Computed values

DFT-HSE06 gives trigonal Sr2CaO3 (P-3m1) a unit cell volume of 95.88 Å³, a number of atoms in the cell of 6 and a volume per atom of 15.98 Å³. DFT-r2SCAN gives rhombohedral Sc2O3 (R-3c) a unit cell volume (hexagonal axes, Z = 6) of 350.1 Å³. r2SCAN+rVV10 gives orthorhombic ordered Zr0.5Ti0.5NI (Pmm2) a unit cell volume (6 atoms) of 135.2 Å³. DFT-r2SCAN gives hexagonal TaCo3 (P6_3/mmc) a unit cell volume of 284.2 Å³, a number of atoms in the cell of 24 and a volume per atom of 11.84 Å³. r2SCAN+rVV10 gives Lu2CCl2 (R-3m) a unit cell volume (hexagonal axes, 15 atoms) of 300.3 Å³. DFT-r2SCAN gives rhombohedral RbBe2F5 (R32) a unit cell volume (hexagonal axes, Z = 3) of 358.8 Å³. DFT-r2SCAN predicts that triclinic GeN (P-1) has a unit cell volume (Z = 32) of 869.8 Å³ and a volume per atom of 13.59 Å³. DFT-PBEsol gives rhombohedral FeCo4Si2 (R-3m) a unit cell volume (hexagonal axes) of 234.4 Å³ and a number of atoms in the cell of 21. r2SCAN+rVV10 predicts that rhombohedral Ga3SbS6 (R3) has a unit cell volume (hexagonal axes, Z = 3) of 732.9 Å³. DFT-r2SCAN gives monoclinic CsSr4YAs4 (P2_1/c) a unit cell volume of 1434 Å³ and a number of atoms in the cell of 40. DFT-r2SCAN predicts that tetragonal Cu2SiP2 (I-42d) has a unit cell volume (Z = 4) of 312.3 Å³. r2SCAN+rVV10 predicts that monoclinic Hg3OsF6 (C2/m) has a unit cell volume of 322.8 Å³ and a number of atoms in the cell of 20. HSEsol gives tetragonal SrO2 (I4/mmm) a unit cell volume of 80.40 Å³ and a number of formula units Z of 2. DFT-PBEsol gives monoclinic FeCr2S4 (C2/m) a unit cell volume of 180.6 Å³ and a number of atoms in the cell of 14. DFT-r2SCAN gives hexagonal Sc3AuC2 (P6_3/mmc) a unit cell volume (12 atoms) of 187.4 Å³ and a volume per atom of 15.62 Å³. rev-vdW-DF2 gives trigonal MoW2S8 (P-3m1) a unit cell volume (11 atoms) of 241.1 Å³. BEEF-vdW predicts that trigonal SnGe8Si3 (P3m1) has a unit cell volume (12 atoms) of 290.2 Å³. DFT-r2SCAN gives CaIrH3 (Cmcm) a unit cell volume of 206.0 Å³ and a number of formula units Z of 4. PET-OMAD-S (machine-learned potential) predicts that tetragonal InGa4N5 (I-4) has a unit cell volume of 242.4 Å³ and a number of formula units Z of 2. PBE+D3(BJ) gives monoclinic ZrSnSe4 (P2/m) a unit cell volume (6 atoms) of 151.1 Å³. DFT-r2SCAN predicts that RhVO4 (P21) has a unit cell volume (Z = 2) of 121.4 Å³. DFT-r2SCAN gives monoclinic NaCaTiTaO6 (Pc) a unit cell volume of 228.2 Å³ and a number of atoms in the cell of 20. DFT-r2SCAN gives orthorhombic Fe5RuIr6 (Immm) a unit cell volume (24 atoms) of 322.1 Å³ and a volume per atom of 13.42 Å³. DFT-r2SCAN gives tetragonal TaAl (P4/mmm) a unit cell volume (2 atoms) of 33.26 Å³.